Simulation summary

| formula | space group | case | functional | remark | result | lab value |
|---|---|---|---|---|---|---|
| Pd2B(010) (Pnnm) on W(100) (Im-3m) | - | - | r2SCAN+rVV10 | - | work of interfacial separation 4.39 J m⁻²; shortest interatomic distance across the interface 2.28 Å; Φ(Pd2B) − Φ(W) 0.384 eV | - |
| KEuSiS4 | P2_1 | - | r²SCAN | - | energy above the ground-state hull 0.0 meV/atom; E_coh 4.27 eV atom⁻¹; crystal density 3.19 g cm⁻³ | KEuSiS4 (monoclinic): density 3.345 g/cm³ (170 K, calculated from X-ray cell, X-ray diffraction) |
| Na2CdSiS2Se2 | Fmm2 | - | GGA-PBEsol | - | lowest optical phonon frequency at Γ (imaginary shown as negative) 43.35 cm-1 | - |
| Ba5PtSe4 | I4/mmm | - | r2SCAN+rVV10 | - | rms atomic displacement of barium per Cartesian direction at 0 K 0.040 Å; rms atomic displacement of platinum per Cartesian direction at 0 K 0.042 Å; rms atomic displacement of selenium per Cartesian direction at 0 K 0.046 Å | - |
| Ba2SmOsO6 | Fm-3m | - | r²SCAN | 4f levels left out | energy above the ground-state hull 0.0 meV/atom; crystal density 7.77 g cm⁻³; net magnetisation without the 4f contribution 0.00 μB per formula unit; heat of formation with spin-orbit effects included -2.710 eV atom⁻¹ | - |
| In0.1875Al0.125Ga0.6875Sb/In0.8125Ga0.1875As0.4375Sb0.5625 heterojunction (substrate: AlSb(001)) | - | - | HSE06+SOC | - | conduction-band edge of In0.8125Ga0.1875As0.4375Sb0.5625 above that of In0.1875Al0.125Ga0.6875Sb -0.578 eV; valence-band edge of In0.1875Al0.125Ga0.6875Sb above that of In0.8125Ga0.1875As0.4375Sb0.5625 0.103 eV; calculated band gap E_g of In0.1875Al0.125Ga0.6875Sb 0.576 eV; calculated band gap E_g of In0.8125Ga0.1875As0.4375Sb0.5625 0.101 eV | - |
| LiMnBr4 | P-1 | - | r2SCAN+U+rVV10 shifted to the HSE06 gap | - | static index of refraction (electronic only) 2.29; high-frequency dielectric constant ε_∞ 5.22; n(589 nm) 2.35; birefringence Δn at long wavelengths 0.518; birefringence value (Δn) at λ = 589 nm 1.282; direct optical absorption onset E_onset at 1 μm⁻¹ 1.64 eV | - |
| SrCu | P63/mmc | - | rev-vdW-DF2 | - | energy per unit area required to peel a layer from the bulk 42.9 meV Å⁻² | - |
| SnS2 | R-3m | at 300 K | r2SCAN+rVV10 | - | median group velocity of heat-carrying phonons along the direction of lowest thermal conductivity 1.4 km/s; median τ_ph (heat carriers, lowest-κ direction) 52 ps | - |
| BiTe2 | C2/m | conduction electrons | r2SCAN+SOC | The undoped crystal's own electrons and holes change the coefficient by 10 μV/K or more up to 10¹⁸ per cm³ at 300 K, up to 10¹⁹ at 600 K and up to 10²⁰ at 900 K, and the second set's often at heavier doping and lower temperature too. Those values, of which some even have their sign reversed, hang on the gap, and on giving electrons and holes the same relaxation time. r2SCAN usually makes a gap too narrow. HSE06 gives these bands a gap of 0.15 eV | highest power factor normalised by the relaxation time at 300 K with a Seebeck coefficient of magnitude no less than 100 microvolts per K 3.9 ×10¹⁰ W/(m K² s) | - |
| Li2PrTbO2Se2 | P4mm | - | r²SCAN | - | CBM effective mass 0.95 m₀ | - |
| Cs3Y3PuS8 | R-3m | - | r2SCAN+rVV10 | - | energy above the ground-state hull 8 meV/atom; E_coh 5.02 eV atom⁻¹; crystal density 4.25 g cm⁻³; heat of formation with spin-orbit effects included -2.109 eV atom⁻¹ | - |